Simulation summary

DFT (r2SCAN) predicts that trigonal CdAuAs (space group P3m1) has a mass per unit volume of 9.940 g/cm^3, a nearest-neighbor distance averaged over all atoms of 2.675 Å, an a-axis length of 4.154 Å, a lattice parameter c of 4.297 Å and a mean Cd-site bond distance (CN = 6) of 2.927 Å.
DFT (r2SCAN) predicts that La2NSe (space group P4/nmm) has a mass per unit volume of 6.27 g/cm^3, a cohesive energy of 5.59 eV per atom and a DOS(EF) of 0.491 per eV per atom.
r²SCAN+rVV10 gives amorphous Ge45Te50Se5 (remark: a learned potential made the glass) a dens. of 5.50 g/cm^3.
rev-vdW-DF2 predicts that orthorhombic PdBa2O3 (space group Immm) has a mass per unit volume of 6.82 g/cm^3, an E_hull (compound itself excluded from the hull) of -53 meV atom⁻¹ and a DOS(EF) of 0.12 per eV per atom.
r²SCAN+rVV10 gives tetragonal MgCu2SiSe4 (space group I-4) a mass per unit volume of 4.74 g/cm^3, an E_hull (compound itself excluded from the hull) of 30 meV atom⁻¹ and a cohesive energy of 3.82 eV per atom. In experiments on MgCu2SiSe4 (orthorhombic, Pmn21), the density is 4.676 g/cm³ (single crystal, calculated from X-ray cell).
DFT (r2SCAN) gives cubic Bi4Pt3NiLa4 (space group P-43m) a mass per unit volume of 10.35 g/cm^3, a nearest-neighbor distance averaged over all atoms of 2.956 Å, an a-axis length of 6.888 Å, a mean separation ⟨d⟩ between nickel and its 8 closest neighbors of 2.945 Å and a mean separation ⟨d⟩ between platinum and its 8 closest neighbors of 2.995 Å.
DFT (r2SCAN) gives tetragonal GaPr4La2Li2 (space group I4mm) a mass per unit volume of 5.38 g/cm^3, an E_hull (compound itself excluded from the hull) of 44 meV atom⁻¹ and a DOS(EF) of 0.75 per eV per atom.
r²SCAN+rVV10 predicts that amorphous Hf28.4Al6.7La2.2O47.6N15 (remark: a learned potential made the glass) has a dens. of 8.60 g/cm^3.
DFT (r2SCAN) gives tetragonal CdLaO (space group P4/nmm) a mass per unit volume of 6.32 g/cm^3, an E_hull (compound itself excluded from the hull) of 31 meV atom⁻¹, a cohesive energy of 4.80 eV per atom and a DOS(EF) of 0.35 per eV per atom.
DFT (r2SCAN) gives amorphous Mg7Cu3 (remark: a learned potential made the glass) a dens. of 3.24 g/cm^3.
DFT (r2SCAN) gives hexagonal WV2B2C2 (space group P63/mmc) (spin polarisation off) a mass per unit volume of 8.77 g/cm^3, a cohesive energy of 6.89 eV per atom and a DOS(EF) of 0.432 per eV per atom.
r²SCAN+rVV10 predicts that amorphous Te-Sb-Se (38 at.% Sb and 16 at.% Se, balance Te) (remark: a learned potential made the glass) has a mass density ρm of 5.684 g/cm^3, a Young's modulus of elasticity of 19.088 GPa, an average coordination number of 2.633, an average bond length of 2.833 Å and a formation energy per atom (E_form) of -0.049 eV per atom.
DFT (r2SCAN) gives orthorhombic GeSi2O2 (space group P2221) a mass per unit volume of 3.21 g/cm^3, an E_hull (compound itself excluded from the hull) of 65 meV atom⁻¹ and a cohesive energy of 5.53 eV per atom.
r²SCAN+rVV10 predicts that tetragonal AcTe2 (space group P4/nmm) has a mass per unit volume of 7.74 g/cm^3, a cohesive energy of 4.60 eV per atom and a DOS(EF) of 0.159 per eV per atom.
DFT (r2SCAN) gives Ag8AuTa7F48 (space group C2/m) a mass per unit volume of 5.82 g/cm^3, an E_hull (compound itself excluded from the hull) of 5 meV atom⁻¹ and a cohesive energy of 4.66 eV per atom.
DFT (r2SCAN) gives trigonal Ag3B2 (space group P-3) a mass per unit volume of 8.63 g/cm^3, an E_hull (compound itself excluded from the hull) of 130 meV atom⁻¹, a cohesive energy of 4.07 eV per atom and a DOS(EF) of 0.19 per eV per atom.